DFT results

r²SCAN+rVV10 gives C15 ZrW2 (111) grown on orthorhombic Ag2SeO4 (001) (remark: this method failed a lab check: work of separation) a work of separation of 6.39 J/m².
r²SCAN+rVV10 gives trigonal Ta2C (01-11) grown on rock-salt MgO (100) (remark: this method failed a lab check: work of separation) a work of separation of 1.24 J/m².
r²SCAN+rVV10 gives spinel MgSc2S4 (110) grown on tetragonal CuInS2 (110) a work of separation of 0.614 J/m², a shortest distance across of 2.43 Å and an interface dipole of -0.727 eV.
r²SCAN+rVV10 predicts that cubic Ar (100) grown on cubic Si (110), lattice match 3 has a work of separation of 0.108 J/m², a shortest distance across of 3.96 Å and an interface dipole of -0.126 eV.